{"formula": "C₆H₈KN₅O₂", "sg": "C2/c", "xc": "r2SCAN+rVV10", "elastic stiffness constant C44 [GPa]": 3.7, "elastic stiffness constant C55 [GPa]": 8.8, "elastic stiffness constant C66 [GPa]": 4.6, "elastic stiffness constant C15 [GPa]": 5.3, "elastic stiffness constant C25 [GPa]": 4.0, "elastic stiffness constant C35 [GPa]": 3.8}
{"formula": "La3Pt2Zn4", "sg": "C2/m", "xc": "r2SCAN", "elastic stiffness constant C44 [GPa]": 17.6, "elastic stiffness constant C55 [GPa]": 22.2, "elastic stiffness constant C66 [GPa]": 17.2, "elastic stiffness constant C15 [GPa]": -10.5, "elastic stiffness constant C25 [GPa]": -12.5, "elastic stiffness constant C35 [GPa]": -11.2}
{"formula": "Sc₆P₅S", "sg": "C2/m", "xc": "r2SCAN", "elastic stiffness constant C11 [GPa]": 198, "elastic stiffness constant C12 [GPa]": 50.7, "elastic stiffness constant C13 [GPa]": 62.2, "elastic stiffness constant C22 [GPa]": 198, "elastic stiffness constant C23 [GPa]": 62.4, "elastic stiffness constant C33 [GPa]": 186}
{"formula": "BaLa₂MnN₄", "sg": "Cmcm", "xc": "r2SCAN", "elastic stiffness constant C11 [GPa]": 176, "elastic stiffness constant C12 [GPa]": 55.2, "elastic stiffness constant C13 [GPa]": 62.3, "elastic stiffness constant C22 [GPa]": 154, "elastic stiffness constant C23 [GPa]": 69.1, "elastic stiffness constant C33 [GPa]": 207}
{"formula": "Ca3V5O12", "sg": "C2/c", "xc": "r2SCAN+U", "elastic stiffness constant C46 [GPa]": 4.4}
{"formula": "NiRu3As4", "sg": "Pm", "xc": "r2SCAN", "elastic stiffness constant C11 [GPa]": 324, "elastic stiffness constant C12 [GPa]": 126, "elastic stiffness constant C13 [GPa]": 120, "elastic stiffness constant C22 [GPa]": 260, "elastic stiffness constant C23 [GPa]": 133, "elastic stiffness constant C33 [GPa]": 253}
{"formula": "BaAgNiF₆", "sg": "C2", "xc": "r2SCAN+U", "elastic stiffness constant C11 [GPa]": 81.7, "elastic stiffness constant C12 [GPa]": 50.8, "elastic stiffness constant C13 [GPa]": 47.6, "elastic stiffness constant C22 [GPa]": 92.2, "elastic stiffness constant C23 [GPa]": 48.1, "elastic stiffness constant C33 [GPa]": 66.1}
{"formula": "BaAg3Si2", "sg": "C2/m", "xc": "r2SCAN", "elastic stiffness constant C46 [GPa]": 2.7}
{"formula": "CaScGa2", "sg": "P4/mmm", "xc": "r2SCAN", "elastic stiffness constant C11 [GPa]": 68.0, "elastic stiffness constant C12 [GPa]": 50.7, "elastic stiffness constant C13 [GPa]": 49.8, "elastic stiffness constant C33 [GPa]": 83.0, "elastic stiffness constant C44 [GPa]": 52.5, "elastic stiffness constant C66 [GPa]": 61.0}
{"formula": "Al₂SeS₂", "sg": "I4₁md", "xc": "r2SCAN+rVV10 and r2SCAN", "elastic stiffness constant C11 [GPa]": 81.6, "elastic stiffness constant C12 [GPa]": 12.0, "elastic stiffness constant C13 [GPa]": 15.8, "elastic stiffness constant C33 [GPa]": 56.5, "elastic stiffness constant C44 [GPa]": 25.1, "elastic stiffness constant C66 [GPa]": 13.0}
{"formula": "La₄PTe₂S", "sg": "P2/m", "xc": "r2SCAN+rVV10", "elastic stiffness constant C44 [GPa]": 56.8, "elastic stiffness constant C55 [GPa]": 56.0, "elastic stiffness constant C66 [GPa]": 40.8, "elastic stiffness constant C15 [GPa]": -24.3, "elastic stiffness constant C25 [GPa]": 24.4, "elastic stiffness constant C35 [GPa]": 0.1}
{"formula": "Fe₃CoP₄", "sg": "Pm", "xc": "r2SCAN", "elastic stiffness constant C11 [GPa]": 387, "elastic stiffness constant C12 [GPa]": 98.8, "elastic stiffness constant C13 [GPa]": 95.8, "elastic stiffness constant C22 [GPa]": 294, "elastic stiffness constant C23 [GPa]": 116, "elastic stiffness constant C33 [GPa]": 388}
{"formula": "Gd₃Lu₅O₁₂", "sg": "P1", "xc": "r2SCAN", "elastic stiffness constant C44 [GPa]": 70.2, "elastic stiffness constant C55 [GPa]": 64.0, "elastic stiffness constant C66 [GPa]": 63.2, "elastic stiffness constant C14 [GPa]": -1.2, "elastic stiffness constant C15 [GPa]": -0.7, "elastic stiffness constant C16 [GPa]": -0.6}
{"formula": "Ba₂GeTe₂Se₂", "sg": "P2₁/m", "xc": "r2SCAN+rVV10", "elastic stiffness constant C44 [GPa]": 18.8, "elastic stiffness constant C55 [GPa]": 20.3, "elastic stiffness constant C66 [GPa]": 10.7, "elastic stiffness constant C15 [GPa]": -11.9, "elastic stiffness constant C25 [GPa]": 0.6, "elastic stiffness constant C35 [GPa]": 8.5}
{"formula": "AgBiW₂O₈", "sg": "I-4", "xc": "r2SCAN", "elastic stiffness constant C11 [GPa]": 140, "elastic stiffness constant C12 [GPa]": 81.0, "elastic stiffness constant C13 [GPa]": 63.8, "elastic stiffness constant C33 [GPa]": 123, "elastic stiffness constant C44 [GPa]": 22.5, "elastic stiffness constant C66 [GPa]": 38.9}
{"formula": "C₁₀H₂₀N₄O₄S", "sg": "P-1", "xc": "r2SCAN+rVV10", "elastic stiffness constant C45 [GPa]": -17.6, "elastic stiffness constant C46 [GPa]": -14.2, "elastic stiffness constant C56 [GPa]": 10.1}